DFT results

1. HfV2 [I41/amd], double counting: fixed, kelvin: 600: PBEsol+DMFT at 600 K with a fixed double counting relative DMFT spectral weight of the magnetic ions at the poorer gap edge (taken as 0 for no gap or a gap set by a wide band) 0.0 %, electronic heat capacity coefficient by DMFT 21.3 mJ/(mol K²) [observed: HfV2 (Laves phase, Fd-3m): Sommerfeld coefficient = 65.1 mJ/(mol K²)]